Computed values

| compound | symmetry | functional | result |
|---|---|---|---|
| Sc$_2$Cu$_4$Be$_3$ | Fmmm | DFT-r2SCAN | ρλ along the worst axis 13.6 ×10⁻¹⁶ Ω m² |
| MgZr$_2$Ir$_9$ | P4/mmm | DFT-r2SCAN | ρλ along the worst axis 15.9 ×10⁻¹⁶ Ω m² |
| Ti3CrCo2 | P4/mmm | DFT-r2SCAN | ρλ along the worst axis 18.0 ×10⁻¹⁶ Ω m²; current spin polarization 31 % |
| ScNiRuIn | Pmmm | DFT-r2SCAN | ρλ along the worst axis 39.3 ×10⁻¹⁶ Ω m² |
| La$_4$Te$_3$S | R$\bar{3}$m | r2SCAN+rVV10 | ρλ along the worst axis 34.1 ×10⁻¹⁶ Ω m² |
| Pd$_2$PtAg$_5$ | Pbam | DFT-r2SCAN | ρλ along the worst axis 16.7 ×10⁻¹⁶ Ω m² |
| SrPdAgGe2 | I-4m2 | DFT-r2SCAN | ρλ along the worst axis 15.2 ×10⁻¹⁶ Ω m² |
| Ca$_4$Ag$_2$AuIn | R$\bar{3}$m | DFT-r2SCAN | ρλ along the worst axis 25.4 ×10⁻¹⁶ Ω m² |
| Ba3Ag4Au2 | C2/m | DFT-r2SCAN | ρλ along the worst axis 38.3 ×10⁻¹⁶ Ω m² |
| Li₂PuN₂ | P3̄m1, trigonal | DFT-r2SCAN | ρλ along the worst axis 325 ×10⁻¹⁶ Ω m²; current spin polarization 100 % |
| Ba$_2$CuIn$_7$ | P$\bar{4}$m2 | DFT-r2SCAN | ρλ along the worst axis 41.9 ×10⁻¹⁶ Ω m² |
| CuMn$_3$Cr$_8$S$_{16}$ | R3m | DFT-r2SCAN | ρλ along the worst axis 227 ×10⁻¹⁶ Ω m²; current spin polarization 100 % |
| Ti$_6$Fe$_5$ | Immm | DFT-r2SCAN | ρλ along the worst axis 15.9 ×10⁻¹⁶ Ω m² |
| Ba$_3$In$_2$Ge$_3$ | Cmcm | DFT-r2SCAN | ρλ along the worst axis 138 ×10⁻¹⁶ Ω m² |
| Sc$_2$RuAu | P4/mmm | DFT-r2SCAN | ρλ along the worst axis 14.9 ×10⁻¹⁶ Ω m² |
| Sc$_5$Rh$_4$Si$_{10}$ | P4/mbm | DFT-r2SCAN | ρλ along the worst axis 45.1 ×10⁻¹⁶ Ω m² |
| Ti$_2$Nb$_6$Ru | C2/m | DFT-r2SCAN | ρλ along the worst axis 12.0 ×10⁻¹⁶ Ω m² |
| CaCo$_3$Si$_2$ | P6/mmm | DFT-r2SCAN | ρλ along the worst axis 27.8 ×10⁻¹⁶ Ω m² |
| Ag$_3$Ga$_2$ | Pnma | DFT-r2SCAN | ρλ along the worst axis 19.9 ×10⁻¹⁶ Ω m² |
| PtZn$_8$Ga$_2$ | C2/m | DFT-r2SCAN | ρλ along the worst axis 20.5 ×10⁻¹⁶ Ω m² |
| V$_5$Fe$_4$Co | P4/mmm | DFT-r2SCAN | ρλ along the worst axis 18.7 ×10⁻¹⁶ Ω m²; current spin polarization 44 % |
| Ca2Cu5Zn4 | Fmmm | DFT-r2SCAN | ρλ along the worst axis 16.0 ×10⁻¹⁶ Ω m² |
| Ce2PuHf3N6 | C2/m | DFT-r2SCAN | ρλ along the worst axis 46.1 ×10⁻¹⁶ Ω m² |
| CaPd$_3$Sn$_2$ | Pnma | DFT-r2SCAN | ρλ along the worst axis 35.8 ×10⁻¹⁶ Ω m² |
| Hf$_5$AlPb$_2$ | I4/mcm | DFT-r2SCAN | ρλ along the worst axis 33.9 ×10⁻¹⁶ Ω m² |
| Ti2V3Ru | P63/mmc | DFT-r2SCAN | ρλ along the worst axis 33.3 ×10⁻¹⁶ Ω m² |
| Sr$_3$Cu$_3$Ga | C2/m | DFT-r2SCAN | ρλ along the worst axis 50.8 ×10⁻¹⁶ Ω m² |
| SrAl$_3$ | P6$_3$/mmc | DFT-r2SCAN | ρλ along the worst axis 21.9 ×10⁻¹⁶ Ω m² |
| Fe$_2$Sn | Pnma | DFT-r2SCAN | ρλ along the worst axis 13.7 ×10⁻¹⁶ Ω m²; current spin polarization 70 % |
| MnRhAs$_6$ | C2/m | DFT-r2SCAN | ρλ along the worst axis 41.1 ×10⁻¹⁶ Ω m² |
| LaNiRhZn | R3m | DFT-r2SCAN | ρλ along the worst axis 22.3 ×10⁻¹⁶ Ω m² |
| Hf3Co2Pd | P4/mmm | DFT-r2SCAN | ρλ along the worst axis 41.2 ×10⁻¹⁶ Ω m² |